Computed values

1. SrLaNiRuO6 [Pc]: r²SCAN+U vibrational entropy (50 K) 14 J/(mol K), vibrational entropy (100 K) 56 J/(mol K), vibrational entropy (200 K) 144 J/(mol K), vibrational entropy (298 K) 217 J/(mol K), vibrational entropy (600 K) 371 J/(mol K), vibrational entropy (1000 K) 494 J/(mol K)
2. γ-MoC [P-6m2]: PBEsol+DMFT electronic heat capacity coefficient γ 1.026 mJ/(mol K²); vs measured: MoC (phase not stated): Sommerfeld coefficient 4.4 mJ/(mol K²) (nearly stoichiometric, composition closest to 1:1)
3. ZrSe2 [C2/m]: r2SCAN lowest optical phonon at the zone centre (negative if imaginary) 51.37 cm⁻¹, mean linear thermal expansion coefficient at 300 K 12.05 10⁻⁶/K, mean Grüneisen parameter at 300 K 0.946, heat capacity at constant pressure at 300 K 72.33 J/(mol K), entropy at 298.15 K 114.60 J/(mol K)
4. FeCoAl12 [Amm2]: r2SCAN energy above hull 31 meV/atom, cohesive energy 3.90 eV/atom, states at Fermi level 0.33 per eV per atom, unenhanced Sommerfeld coefficient 10.8 mJ/(mol K²), density 3.55 g/cm³
5. La5Sn2N2 [P4/mmm]: r²SCAN+rVV10 energy above hull 43 meV/atom, cohesive energy 5.37 eV/atom, states at Fermi level 0.33 per eV per atom, unenhanced Sommerfeld coefficient 7.02 mJ/(mol K²), density 6.35 g/cm³, formation energy with spin-orbit coupling -1.188 eV/atom
6. Sc2MnPdC [P4/mmm]: r2SCAN energy above hull 0.0 meV/atom, cohesive energy 5.22 eV/atom, states at Fermi level 0.44 per eV per atom, unenhanced Sommerfeld coefficient 5.15 mJ/(mol K²), density 5.59 g/cm³
7. Ba2In2Ge [C2/m]: r2SCAN energy above hull 80 meV/atom, cohesive energy 3.15 eV/atom, states at Fermi level 0.42 per eV per atom, unenhanced Sommerfeld coefficient 4.95 mJ/(mol K²), density 5.42 g/cm³
8. BiMnIrO6 [P42nm]: r²SCAN+U energy above hull 97 meV/atom, states at Fermi level 0.13 per eV per atom, unenhanced Sommerfeld coefficient 2.70 mJ/(mol K²), density 8.60 g/cm³, formation energy with spin-orbit coupling -1.241 eV/atom
9. CaMg6Al [Amm2]: r2SCAN energy above hull 96 meV/atom, cohesive energy 1.99 eV/atom, states at Fermi level 0.45 per eV per atom, unenhanced Sommerfeld coefficient 8.40 mJ/(mol K²), density 1.86 g/cm³
10. Al2Se2S [I41md]: r²SCAN+rVV10 isochoric heat capacity (50 K) 32.5 J/(mol K), isochoric heat capacity (100 K) 63.0 J/(mol K), isochoric heat capacity (200 K) 96.5 J/(mol K), isochoric heat capacity (298 K) 109.5 J/(mol K), isochoric heat capacity (600 K) 120.5 J/(mol K), isochoric heat capacity (1000 K) 123.0 J/(mol K)
11. ScTaFeCo [P4mm]: r2SCAN energy above hull 68 meV/atom, cohesive energy 5.50 eV/atom, states at Fermi level 0.52 per eV per atom, unenhanced Sommerfeld coefficient 4.92 mJ/(mol K²), density 9.38 g/cm³, formation energy with spin-orbit coupling -0.161 eV/atom
12. Ta2NbGe6 [C222]: PBEsol+DMFT electronic heat capacity coefficient γ 9.981 mJ/(mol K²)
13. B2 TiPt [Pm-3m]: r2SCAN energy above hull 172 meV/atom, cohesive energy 6.02 eV/atom, states at Fermi level 1.24 per eV per atom, unenhanced Sommerfeld coefficient 5.86 mJ/(mol K²), density 12.77 g/cm³, formation energy with spin-orbit coupling -0.825 eV/atom
14. C11b HfPd2: r²SCAN, harmonic ratio of the lowest phonon gap's upper edge to its lower (1 if there is no gap) by r2SCAN 1.05, zero-point energy by r2SCAN 22.2 meV per atom, vibrational entropy at 298 K by r2SCAN 121.8 J/(mol K)
15. SrPdAl6 [P4/mmm]: r²SCAN, harmonic ratio of the lowest phonon gap's upper edge to its lower (1 if there is no gap) by r2SCAN 1.06, zero-point energy by r2SCAN 39.7 meV per atom, vibrational entropy at 298 K by r2SCAN 224.0 J/(mol K)
16. Ti2Al4C5 [R-3m]: r2SCAN energy above hull 74 meV/atom, cohesive energy 6.04 eV/atom, states at Fermi level 0.18 per eV per atom, unenhanced Sommerfeld coefficient 4.6 mJ/(mol K²), density 3.64 g/cm³